crystal  space group  method  remark  total magnetic moment [μB per formula unit]
NiZrF7  Cc  r²SCAN+U+rVV10  the magnetic order is undecided  3.00
Ti3AuO  Pm-3m, No. 221  DFT (r2SCAN)  -  1.89
Cu2SiSeS2  Imm2, No. 44  DFT (r2SCAN)  -  0.00
ZrPH  P4/nmm, No. 129  DFT (r2SCAN)  -  0.00
W4MnCr7Ge2Si2  Fmm2, No. 42  HSEsol  another spin order may be lower  12.26
Na2ZrOsO6  Fm-3m, No. 225  DFT (r2SCAN)  -  0.00
Cs3AuPb4  Pmmn, No. 59  r²SCAN+rVV10  -  0.00
BaTa16Re6Sb4  P4/mmm, No. 123  r²SCAN+rVV10  -  0.00
RbFeSiO4  Cm, No. 8  DFT-PBE  -  0.00
Ba3Ti2Tc2O11  C2/m, No. 12  r²SCAN+U  -  0.00
Zn3CoFe8O16  R3m, No. 160  r²SCAN+U  -  0.00
HfZr2N3  Immm, No. 71  DFT (r2SCAN)  -  0.00